formula & space group & system & method & remark & zero phonon line (electron capture at charge 0) [eV] & relaxation energy (electron capture at charge 0) [eV] & mean phonon energy (electron capture at charge 0) [meV] & lower bound on the Huang Rhys factor (electron capture at charge 0) & classical barrier to nonradiative capture (electron capture at charge 0) [eV] & emission peak if radiative (electron capture at charge 0) [eV] \\
\hline
orthorhombic Ba₂AsSe₃Br & Pnma & Se-on-As antisite (Se_As) & r²SCAN+rVV10 with HSE06 band edges & further charges may be stable & 1.27 & 0.35 & 15 & 24.2 & 0.59 & 0.91 \\